Calculated properties

Q: What does r2SCAN+rVV10 give for B2 Mn1 O6 Ti1 (R-3, no. 148) (remark: doubtful: it includes the strain energy of another functional's geometry)?
A: The formation energy is -2.75 eV/atom.

Task: estimate the DFT-r2SCAN result for wurtzite beryllium oxide.
Answer: formation energy -2.98 eV/atom
Measurements on BeO (P63mc) find a formation enthalpy of -611 kJ/mol (298 K).

Q: What does OFR2 give for BaCu2Si (P63/mmc)?
A: The formation energy is -0.29 eV/atom.

Q: What does DFT-PBEsol give for Cs2SeO3 (P321)?
A: The formation energy is -1.54 eV/atom.

Task: estimate the PET-OMat-S (machine-learned potential) result for As1 Cu2 P1 Zr8 (P4/m, no. 83) (2 + 2 superlattice).
Answer: formation energy -0.52 eV/atom

Q: What does HSEsol give for calcite-type vanadium borate?
A: The formation energy is -2.73 eV/atom.

Task: estimate the r2SCAN+U result for Fe1 Li4 O12 Sb1 Te2 (P1, no. 1).
Answer: formation energy -1.73 eV/atom

Q: What does DFT-HSE06 give for VMo5Sn2 (P-4m2) (remark: doubtful: it includes the strain energy of another functional's geometry)?
A: The formation energy is -0.01 eV/atom.